Simulation summary

At the r2SCAN level, Ag5 Cd4 (space group I4/mmm) shows a cell volume V of 337.3 Å³, a number of atoms in the cell of 18 and a volume per atom of 18.74 Å³. At the SevenNet-0 (machine-learned potential) level, Au5 Y1 (space group F4̄3m) shows a conventional cell volume (Z = 4) of 481.8 Å³. According to PBEsol, Cu3 Ir1 (space group Pmmm) has a unit cell volume of 48.77 Å³ and a number of atoms in the cell of 4. According to WC, Li2SnO3 (space group Cmmm) has a volume of the unit cell (12 atoms) of 129.4 Å³. At the r²SCANh level, C14 LaOs₂ shows a volume of the unit cell of 228.8 Å³ and a number of formula units Z of 4. According to PET-OMat-S (machine-learned potential), CoNi3GeSi (space group P3m1) has a unit-cell volume of 67.80 Å³ and a number of atoms in the cell of 6. According to PET-OMat-S (machine-learned potential), Hf1 S8 Ti1 Zr2 (space group C222) has a unit cell volume of 562.6 Å³ and a number of atoms in the cell of 24. According to r2SCAN, YNi7O12 (space group Im-3) has a volume of the conventional unit cell (Z = 2) of 365.2 Å³. According to r2SCAN, Li1 O6 Os1 Pm2 (space group P2₁/c) has a unit cell volume (Z = 2) of 239.6 Å³ and a volume per atom of 11.98 Å³. At the PBEsol level, N1 Sc1 Zr1 (space group P6̄m2) shows a unit cell volume of 92.70 Å³ and a number of atoms in the cell of 6. According to r2SCAN, Ti5Ta2Nb5 (space group C2/m) has a unit-cell volume (24 atoms) of 424.6 Å³. According to r2SCAN, Ir2Al3 (space group I4/mmm) has a cell volume of 138.7 Å³, a number of atoms in the cell of 10 and a volume per atom of 13.87 Å³. According to r2SCAN, Be5 Cu1 Hf3 (space group P6̄2m) has a cell volume V (9 atoms) of 120.9 Å³. According to vdW-DF2, ordered ZnS₀.₇₅Te₀.₂₅ (space group P4̄m2) has a conventional cell volume of 192.4 Å³ and a number of atoms in the cell of 8. According to PET-OMat-S (machine-learned potential), Co3 Pt2 Re3 (space group P6̄m2) has a conventional cell volume of 109.1 Å³, a number of atoms in the cell of 8 and a volume per atom of 13.64 Å³. According to r²SCAN+rVV10, Hf2 Li1 Te3 (space group P6₃/mmc) has a unit cell volume of 283.9 Å³ and a number of atoms in the cell of 12.